Computed values

Ga6P3NSb2 (Cm) | DFT-PBEsol (remark: doubtful: the cell and its end members may not have kept one structure) | energy of mixing from Ga3P2Sb and Ga3N2Sb in the Cm structure 54.75 meV/atom
Sb1 Te4 (R$\bar{3}$m, rhombohedral), (01$\bar{1}$8) face | r2SCAN+rVV10 | surface energy 0.29 J/m2
C18H12Br4 (P-1), +2.4% biaxial strain in the (001) plane | PET-OMAD-S+D3(BJ) (machine-learned potential) | volume 12.3 Å³/atom
Ca10(PO4)6Se (P-3) | DFT-r2SCAN | formation energy -3.12 eV/atom